Calculated properties

RhCo3Ni2(11-20) surface in P3m1, trigonal, film thickness 3.8 Å
functional: r2SCAN
density of states within about 0.2 eV of the Fermi level: 0.911 states/eV per atom
spin polarisation near the Fermi level: -61.32 %
largest spin moment on one atom: 2.174 μB

InAl3N2Sb2 in Cmm2, orthorhombic
functional: BLYP
density of states within about 0.2 eV of the Fermi level: 0.276 states/eV per atom

Co2PtCu2Al3 in Pmm2, orthorhombic
functional: r2SCAN
density of states within about 0.2 eV of the Fermi level: 0.403 states/eV per atom

Mg3RhAl3Si2 in P-62m, hexagonal
functional: rSCAN
density of states within about 0.2 eV of the Fermi level: 0.365 states/eV per atom

Rh5Pd in P4/mmm, tetragonal
functional: rSCAN
density of states within about 0.2 eV of the Fermi level: 1.427 states/eV per atom

AuCuIn4 in P4/mmm, tetragonal
functional: r2SCAN
density of states within about 0.2 eV of the Fermi level: 0.326 states/eV per atom

ScPt2Sn in P4/mmm
functional: OFR2
density of states within about 0.2 eV of the Fermi level: 0.494 states/eV per atom
mean Fermi velocity: 5.584 10⁵ m/s

Sr2Pd2Ag(100) surface in P4/mbm, tetragonal, film thickness 7.4 Å
functional: LDA
remark: doubtful
density of states within about 0.2 eV of the Fermi level: 0.367 states/eV per atom

hexagonal C40 titanium disilicide, (10-10)-plane biaxial strain: +2%
functional: MS-B86bl
density of states within about 0.2 eV of the Fermi level: 0.395 states/eV per atom

Fe3Si2 in R-3m, rhombohedral, (0001)-plane biaxial strain: -1.5%
functional: OFR2
density of states within about 0.2 eV of the Fermi level: 0.536 states/eV per atom
spin polarisation near the Fermi level: -69.85 %
largest spin moment on one atom: 1.697 μB
energy relative to the unstrained cell: 9.195 meV/atom
mean in-plane stress, positive in tension: -7.913 GPa

Ag (metallic silver) in Fm-3m, cubic, (111)-plane biaxial strain: +1.5%
functional: SCC-DFTB (tight binding)
density of states within about 0.2 eV of the Fermi level: 0.338 states/eV per atom
mean Fermi velocity: 11.67 10⁵ m/s
energy relative to the unstrained cell: 3.375 meV/atom
mean in-plane stress, positive in tension: 1.841 GPa

beta-TiBr3 in P63/mcm, at 2 GPa
functional: r2SCAN+D3(BJ)
remark: doubtful: the k-mesh, or the interpolation on it, may be too coarse
density of states within about 0.2 eV of the Fermi level: 0.673 states/eV per atom
spin polarisation near the Fermi level: 57.67 %
largest spin moment on one atom: 0.143 μB